Computed values

| Crystal | Symmetry | System | Theory | Remark | Result | experimental value |
|---|---|---|---|---|---|---|
| SrRh3Ga2 | P6/mmm | - | PBEsol | - | Allen–Dynes logarithmic average frequency 10.4 meV; clean-limit London penetration depth 49 nm; intrinsic coherence length ξ0 188 nm; spread of SC gap Δ(k) over the FS 164 %; twice the first moment of the Eliashberg function α²F(ω) 106 meV² | - |
| AgCu2Al | P-3m1 | - | EAM (force field) | - | lowest Γ-point phonon frequency excluding acoustic modes (imaginary reported as negative) 58.94 cm⁻¹ | - |
| intermetallic Co3NiAl4 | Im-3m | - | PBEsol | - | theoretical density 6.256 g/cc; mean nearest-neighbour distance 2.455 Å; lattice constant a 5.670 Å; avg. distance from Ni to its 8 NNs 2.455 Å; avg. distance from Co to its 8 NNs 2.455 Å | - |
| LiLa2BiO6 (lithium lanthanum bismuth oxide) | P2_1/c | - | r2SCAN | - | volume 13.7 Å³/atom | - |
| TiAgAl | I4mm | - | EAM (force field) | doubtful: it relaxed to a cell whose proportions differ from the given one's by over 8% | lowest Γ-point phonon frequency excluding acoustic modes (imaginary reported as negative) 107.9 cm⁻¹ | - |
| vacancy-ordered double perovskite Rb2TiCl6 | - | - | GW (G0W0 from PBE) | - | calculated electronic band gap 4.80 eV | - |
| Fe2NiB3 (iron nickel boride) | P2_1/m | - | r2SCAN | - | theoretical density 6.98 g/cc; decomposition energy (negative if stable) 20 meV/atom; crystal binding energy relative to isolated atoms 5.67 eV atom⁻¹; N(EF) 0.34 per eV per atom | - |
| Li2ZnCl4 (lithium zinc chloride) | I-42m | - | r2SCAN | - | ΔEf -1.77 eV atom⁻¹ | - |
| Cs2ThCl6 (cesium thorium chloride) | Fm-3m | gap: HSE06 | the Bethe-Salpeter equation (on r2SCAN's bands) | - | BSE-calculated electron–hole binding energy of the lowest-lying spin-singlet exciton 2.019 eV; energy offset ΔE of the lowest optically bright exciton from the lowest singlet state 340 meV; total oscillator strength of the lowest bright exciton 0.83 per nm³; oscillator strength of the first bright exciton along its strongest polarization direction 0.8 per nm³; exciton singlet–triplet splitting 179.8 meV | - |
| Ga27As26S | F-43m | - | r2SCAN | - | volume 22.8 Å³/atom | - |
| sinoite (Si2ON2) | - | - | DD-r2SCANH | - | calculated electronic band gap 8.13 eV | - |
| Ca2CuPBr2 | P6_3/mmc | - | r2SCAN+rVV10 with independent particles and HSE06's gap | - | high-frequency dielectric constant ε∞ in the independent-particle approximation 5.50; polarization-dependent absorption edge shift 0.95 eV; photovoltaic efficiency limit for an absorber thickness of 500 nm 7.8 %; abs. coeff. (589 nm) 0.00 per μm | - |
| Zr2PdN (zirconium palladium nitride) | Cmcm | - | r2SCAN | - | ΔEf -1.28 eV atom⁻¹ | - |
| intermetallic Al3Ag | P4/mmm | - | PBEsol | - | c13 54.81 GPa; c33 169.4 GPa; c44 40.27 GPa; orientationally averaged unscreened plasma frequency 9.360 eV; unscreened plasma energy in the basal plane 10.01 eV; ωp ∥ c 7.899 eV | - |
| Li3BrF2 | I4/mmm | - | r2SCAN | - | calculated smallest direct gap 6.92 eV | - |
| SmTeBr | Pnma | - | r2SCAN | - | theoretical density 6.94 g/cc; decomposition energy (negative if stable) 50 meV/atom | - |
| NaCl (sodium chloride) | Fm-3m | lattice fixed to that of NaBr | HSE06 | - | calculated minimum direct band gap 5.840 eV | unstrained NaCl (Fm-3m): band gap = 8.75 eV |
| K2Te5 | C2/m | - | r2SCAN+rVV10 | - | calculated electronic band gap 0.26 eV | - |
| PbCdOCl2 | C2/m | - | DD-r2SCANH with spin-orbit coupling | - | calculated electronic band gap 4.52 eV | - |
| Sr2ZnAs2 (strontium zinc arsenide) | Pmmn | - | HSE06 | - | calculated electronic band gap 0.79 eV | - |
| Bi2WO6 | Fmm2 | - | HSE06 | - | electronic dielectric constant 5.06; minimum optical phonon frequency at q = 0 40 cm⁻¹; max. Gamma-point phonon frequency (incl. LO/TO splitting) 882 cm⁻¹ | - |
| CsCl-type RhAl | - | - | LDA | - | bulk modulus B 226 GPa | - |
| CaLuIr3Si (calcium lutetium iridium silicide) | R-3m | - | r2SCAN | - | theoretical density 13.40 g/cc; decomposition energy (negative if stable) 43 meV/atom; crystal binding energy relative to isolated atoms 6.28 eV atom⁻¹; N(EF) 0.42 per eV per atom | - |
| Cs5Nb2S4Br9 | Immm | - | r2SCAN+rVV10 | - | theoretical density 4.19 g/cc; decomposition energy (negative if stable) -13 meV/atom; crystal binding energy relative to isolated atoms 3.70 eV atom⁻¹ | - |